Calculated properties

- Au2 La1 Si2 (I4/mmm): PET-MAD-S 1.6 (machine-learned potential) cell volume 194.8 Å³, number of formula units Z 2
- Y3Ni2Si2 (Pbcm): DFT (r2SCAN) cell volume (Z = 4) 530.3 Å³
- Hf1 O8 Zr3 (C222): DFT (r2SCAN) cell volume (24 atoms) 342.5 Å³
- Cr2 La9 N18 Ti4 (C2/m): DFT (r2SCAN) cell volume (Z = 2) 943.1 Å³
- Co3 Ir1 Ni8 Sb12 (P-31m): DFT (r2SCAN) cell volume 413.5 Å³, number of atoms in the cell 24
- beta-NaFeO2-type MgSiN₂: PET-OMat-S+D3(BJ) (machine-learned potential) cell volume 169.2 Å³, number of atoms in the cell 16
- LiFeF6 (R-3): PET-OMat-S (machine-learned potential) cell volume (hexagonal axes) 297.3 Å³, number of atoms in the cell 24, volume per atom 12.39 Å³
- rhombohedral MoS₂: rev-vdW-DF2 cell volume (hexagonal axes, 9 atoms) 162.3 Å³
- LaB2C2 (P4/mbm): SevenNet-0 (machine-learned potential) cell volume (10 atoms) 116.0 Å³
- full-Heusler Co₂TiGa: DFT (r2SCAN) cell volume (Z = 4) 196.8 Å³, volume per atom 12.30 Å³
- Bi1 Br6 Cs1 Ge1 (P312): DFT (PBEsol) cell volume (9 atoms) 366.2 Å³
- Ge1 Mg2 O8 Si1 Zn2 (Imm2): DFT (PBEsol) cell volume 277.1 Å³, number of formula units Z 2, volume per atom 9.897 Å³